## LaPt5Ga2 (space group Immm)
r2SCAN results
44 component of the elastic stiffness tensor in Voigt notation: 46.4 GPa
55 component of the elastic stiffness tensor in Voigt notation: 85.3 GPa
66 component of the elastic stiffness tensor in Voigt notation: 47.9 GPa

## Na3AgBr3I (space group Cm)
r2SCAN results
formation energy per atom: -1.41 eV atom⁻¹

## Y4Rh3Pd (space group P4/mmm)
HISS results
average DOS within approximately ±0.4 eV of the Fermi level: 0.430 states/eV per atom

## Mn2Fe (space group C2/c)
r2SCAN results
largest magnetic moment from the spin density integrated over an atomic sphere: 3.44 μ_B
energy of the most stable non-altermagnetic spin configuration with respect to the most stable altermagnetic one: -100 meV per magnetic atom

## IrGe (space group Pnma)
r2SCAN results
mean phonon frequency ⟨ω⟩ for Ir atoms: 116 cm-1
mean phonon frequency ⟨ω⟩ for Ge atoms: 194 cm-1

## ordered Ga0.75Al0.25As (space group Cm), with the lattice vectors of Ga3AlP4
PBE0 results
calculated energy band gap: 1.20 eV
experimental value: Ga0.75Al0.25As (alloy, F-43m): band gap = 1.81 eV (film, 300 K, direct, reflectivity)

## CaPtPb (space group Pnma)
r2SCAN results
cell volume per atom: 23.6 A^3/atom

## Y6Rh5Ir (space group Cmmm)
r2SCAN results
mean Y Bader volume: 14.4 Å3
mean Rh Bader volume: 25.0 Å3
mean Ir Bader volume: 27.8 Å3

## ZnRh2O4 (space group Fd-3m), O vacancy
r2SCAN with HSE06 band edges results
number of unpaired electrons in the 0 charge state: 0.00
number of unpaired electrons in the -1 charge state: 1
number of unpaired electrons in the -2 charge state: 2

## Y2Se5 (space group Cmcm)
r2SCAN+rVV10 results
density ρ: 5.93 g cm⁻³
energy above the convex hull of competing phases: 17 meV per atom
cohesive energy (E_coh): 4.74 eV atom⁻¹
Fermi-level density of states: 0.14 per eV per atom

## V2IrC (space group R3m)
PBEsol results
formation energy per atom: -0.59 eV atom⁻¹

## Cu(111) coating on ruthenium diboride-type RuB2(210)
r2SCAN+rVV10 results
work of separation: 3.08 J/m2
W_ad (capped at 2γ_metal): 3.08 J/m2
θ_c: 49 °
equilibrium interface separation d_eq: 1.22 Å